compound	symmetry	case	method	total magnetic moment per atom [μB per atom]
monoclinic YScSi2O7	C2, #5	-	DFT-r2SCAN	0.00
GaSiS	P-3m1	-	r2SCAN+rVV10	0.00
rhombohedral CsRb2BiF6	R3, #146	-	DFT-r2SCAN	0.00
LaAuSb2	P4/nmm	-	DFT-r2SCAN	0.00
monoclinic ZnNiF5	C2, #5	-	r2SCAN+U	0.14
SiBiPo3	R-3	-	r2SCAN+rVV10	0.00
NiPdInSb	P3m1	-	DFT-r2SCAN	0.00
CsCl-type ScZn	-	-	DFT-r2SCAN	0.00
orthorhombic InO(OH)	Pmn2_1, #31	-	DFT-PBE	0.00
orthorhombic K3BiO4	Pmn2_1, #31	-	r2SCAN+rVV10	0.00
cubic Ti3Pb	Pm-3m, #221	-	DFT-PBE	0.00
monoclinic PdIrCo4Pt2	P2/m, #10	SL with (m, n) = (1, 1)	DFT (LDA)	1.02
hexagonal GaTe	P6_3/mmc, #194	-	HSE06+D3	0.00
rhombohedral Rb2KAg3As2	R-3m, #166	-	r2SCAN+rVV10	0.00
FeNiSn4	I422	-	DFT-r2SCAN	0.00
monoclinic BaSn(BO3)F	Pm, #6	-	r2SCAN+rVV10	0.00